DFT results

| Formula | Functional | Remark | Result |
|---|---|---|---|
| Pnma TiSi(001) on P42/mnm TiO2(110) | r²SCAN+rVV10 | this method failed a lab check: work of separation | interfacial work of separation 1.47 J/m2 |
| film of Fm-3m BaS(100) on P-3m1 CaMg2As2(0001) | r²SCAN+rVV10 | - | interfacial work of separation 0.572 J/m2; minimum distance across the interface d_min 2.65 Å; interface dipole (ID) -0.922 eV |
| film of P-3m1 Ta2C(10-10) on C2/m Ta2Te3(20-1) | r²SCAN+rVV10 | - | interfacial work of separation 1.73 J/m2; minimum distance across the interface d_min 2.72 Å; ΔΦ (Ta2C relative to Ta2Te3) -1.02 eV |
| film of Immm CsO(011) on Pnma MoO3(100) | r²SCAN+rVV10 | - | interfacial work of separation 0.810 J/m2; minimum distance across the interface d_min 2.96 Å; interface dipole (ID) -4.76 eV |
| film of Fm-3m Ir(110) on R-3c LaAlO3(10-14) | r²SCAN+rVV10 | this method failed a lab check: work of separation | interfacial work of separation 1.97 J/m2 |
| P-3m1 CaI2(0001) on F-43m GaAs(111)B, fit 2 | r²SCAN+rVV10 | - | interfacial work of separation 0.179 J/m2; minimum distance across the interface d_min 3.04 Å; interface dipole (ID) -0.891 eV |
| film of I4/mmm Bi2O2Se(103) on F-43m GaP(110) | r²SCAN+rVV10 | - | interfacial work of separation 0.84 J/m2; minimum distance across the interface d_min 1.64 Å; interface dipole (ID) -0.46 eV |
| film of F-43m BeS(110) on F-43m LiZnN(110), lattice match 2 | r²SCAN+rVV10 | - | interfacial work of separation 1.24 J/m2; minimum distance across the interface d_min 1.57 Å; interface dipole (ID) 2.24 eV |
| film of R-3m Ba3P2O8(01-15) on Cm AlGa3N4(010) [wurtzite (11-20)] | r²SCAN+rVV10 | - | interfacial work of separation 0.952 J/m2; minimum distance across the interface d_min 1.82 Å; interface dipole (ID) -1.22 eV |
| film of Fm-3m YB12(110) on F-43m GaP(110) | r²SCAN+rVV10 | this method failed a lab check: work of separation | interfacial work of separation 2.13 J/m2 |
| film of Fm-3m PtSn2(110) on Fm-3m PbSe(100) | r²SCAN+rVV10 | this method failed a lab check: work of separation | interfacial work of separation 0.59 J/m2 |
| film of C2/m Nb6C5(021) on Fm-3m LiF(100) | r²SCAN+rVV10 | this method failed a lab check: work of separation | interfacial work of separation 0.608 J/m2 |
| film of Imma Zn2SnO4(101) [spinel (111)] on 4H SiC(0001)A | r²SCAN+rVV10 | - | interfacial work of separation 5.16 J/m2; minimum distance across the interface d_min 1.71 Å |
| film of I-42m Cu2ZnGeSe4(101) on Fm-3m ThO2(110) | r²SCAN+rVV10 | - | interfacial work of separation 0.917 J/m2; minimum distance across the interface d_min 1.77 Å; interface dipole (ID) 2.04 eV |
| film of I-42d CuGaS2(101) on P-4m2 AlInP2(100) [zincblende (110)] | r²SCAN+rVV10 | - | interfacial work of separation 1.13 J/m2; minimum distance across the interface d_min 2.17 Å; interface dipole (ID) -0.0229 eV |
| film of P6_3mc AlN(10-10) on R-3m B6P(0001) | r²SCAN+rVV10 | - | interfacial work of separation 4.14 J/m2; minimum distance across the interface d_min 1.53 Å; interface dipole (ID) -1.44 eV |
| film of I4/mmm In(001) on Fm-3m NbN(100) | r²SCAN+rVV10 | - | interfacial work of separation 1.15 J/m2; minimum distance across the interface d_min 2.51 Å; ΔΦ (In relative to NbN) 0.892 eV |
| Pb(111)/SnO2(101) | r²SCAN+rVV10 | this method failed a lab check: a work of adhesion's change between two substrates | interfacial work of separation 1.00 J/m2; min(W_sep, 2γ_metal) 0.93 J/m2; contact angle 0 deg |
| P63/mcm Hf5Si3(10-10) on P-6m2 WC(11-20), fit 2 | r²SCAN+rVV10 | - | interfacial work of separation 4.51 J/m2; minimum distance across the interface d_min 2.19 Å; ΔΦ (Hf5Si3 relative to WC) -1.03 eV |
| film of R-3m Ba2PCl(10-14) on P4_2/mnm SnO2(110), lattice match 3 | r²SCAN+rVV10 | - | interfacial work of separation 1.47 J/m2; minimum distance across the interface d_min 2.55 Å; interface dipole (ID) -3.48 eV |
| film of Fm-3m Al(110) on C2 BaTi2O5(10-1) | r²SCAN+rVV10 | this method failed a lab check: work of separation | interfacial work of separation 1.36 J/m2 |
| film of P2_1/m NbSe3(10-2) on Fm-3m Cu(100), lattice match 3 | r²SCAN+rVV10 | - | interfacial work of separation 1.24 J/m2; minimum distance across the interface d_min 2.37 Å; ΔΦ (NbSe3 relative to Cu) -0.0629 eV |
| film of P2_1/c NdSe2(100) on Fd-3m Ge(110), lattice match 2 | r²SCAN+rVV10 | - | interfacial work of separation 0.746 J/m2; minimum distance across the interface d_min 2.56 Å; interface dipole (ID) 0.265 eV |
| film of P6_3/mmc Ta3AlC2(0001) on I4/mcm W2B(101) | r²SCAN+rVV10 | - | interfacial work of separation 5.68 J/m2; minimum distance across the interface d_min 2.43 Å; ΔΦ (Ta3AlC2 relative to W2B) 0.594 eV |
| film of P4_2/nmc ZrO2(100) on Pnma BeAl2O4(101) | r²SCAN+rVV10 | - | interfacial work of separation 2.55 J/m2; minimum distance across the interface d_min 1.56 Å; interface dipole (ID) 0.32 eV |
| Fm-3m NaBr(100) on I4/mmm Sr4As2O(001) | r²SCAN+rVV10 | - | interfacial work of separation 0.381 J/m2; minimum distance across the interface d_min 3.05 Å; interface dipole (ID) 0.0831 eV |
| Ca(111)/β-gallia-structured Ga2O3(100) | r²SCAN+rVV10 | this method failed its lab check | interfacial work of separation 1.53 J/m2; min(W_sep, 2γ_metal) 1.12 J/m2; contact angle 0 deg |
| film of I4/mmm TiAl3(112) on Im-3m Na(110) | r²SCAN+rVV10 | - | interfacial work of separation 1.02 J/m2; minimum distance across the interface d_min 2.94 Å; ΔΦ (TiAl3 relative to Na) 1.27 eV |
| film of Fm-3m SrCl2(111) on P6_3/mmc MgMoN2(0001) | r²SCAN+rVV10 | - | interfacial work of separation 0.424 J/m2; minimum distance across the interface d_min 2.51 Å; interface dipole (ID) -0.650 eV |
| P4/mmm MnIr(112) on F-43m BAs(110) | r²SCAN+rVV10 | this method failed a lab check: work of separation | interfacial work of separation 3.11 J/m2 |
| Fddd RuAl2(001) on Fm-3m Li2Se(110) | r²SCAN+rVV10 | - | interfacial work of separation 0.95 J/m2; minimum distance across the interface d_min 2.59 Å; interface dipole (ID) 1.24 eV |
| two-layer Nb3GeTe6 | r²SCAN+rVV10 | this method failed a lab check: work of separation | work of adhesion 0.360 J/m2 |